First-principles data

1. CuO6PtSr3 [C2/c, #15]: r²SCAN electric field gradient Vzz at Cu -6.31 ×10²¹ V/m², EFG asymmetry parameter η at the Cu site 0.32, Cu NQCC (absolute value) 33.6 MHz, max. NQR freq. (Cu) 17.1 MHz
2. Al2AuCa(001) surface [Cmcm, #63], thickness t = 10.5 Å: PET-MAD-S 1.6 (machine-learned potential) surface energy γ 1.4 J/m^2
3. FeMoTa6 [I4/mmm, #139]: r²SCAN + spin-orbit coupling orbital moment of Fe for c-axis magnetisation 0.052 μB, μ_orb of Fe (spins ∥ [1 −1 0]) 0.052 μB
4. ZnCr5Se8 [F-43m], at 300 K: r²SCAN median free path ℓ of the phonons that carry heat 71 nm, median phonon group velocity (heat-carrying modes) 2.4 km s⁻¹, median τ of heat-carrying phonons 21 ps
5. Ba2VO(PO4)2 [C2/c], (110) surface, ending in O over O and BaO, from the bulk band edges: r²SCAN+U E_vac − E_VBM 5.1 eV
6. S4Sc3Y [Pm-3m, #221]: PBEsol bulk modulus B0 108 GPa
7. Se3SnU [P21/m, #11]: r²SCAN+rVV10 me* (6° from [101]) 2.8 m_e, effective mass of electrons along the crystallographic b axis 3.8 m_e, me* (10° from [10−1]) 4.2 m_e
8. GaTiZn2(111) surface [P4/mmm, #123]: r²SCAN workfunction 4.4 eV